Computed values

Crystal	Symmetry	Method	Density of states at the Fermi level [per eV per atom]
PdAgAu$_4$	P-1, No. 2	r2SCAN	0.28
ScNiPtIn	F-43m, No. 216	r2SCAN	0.46
Pd$_2$PtGa	Fmmm, No. 69	r2SCAN	0.57
Mn$_2$AlC	P6$_3$/mmc, No. 194	r2SCAN	0.33
Gd2Cu2Tl	Cmmm	r2SCAN	0.69
LaY$_2$Sc$_2$	P4/mbm, No. 127	r2SCAN	1.06
Ti3In3Al2	P-62m	r2SCAN	0.63
Y$_2$CoIr$_4$P$_3$	P-4m2, No. 115	r2SCAN	0.38
Sc$_6$Ni$_5$Ag	Cmmm, No. 65	r2SCAN	0.68
Cs$_2$Ce$_4$Cu$_4$S$_9$	C2/m, No. 12	r2SCAN	0.20
Zr$_5$TiIn$_3$	P6$_3$/mcm, No. 193	r2SCAN	0.83
Co$_2$Ni$_4$Zn	C2/m, No. 12	r2SCAN	0.81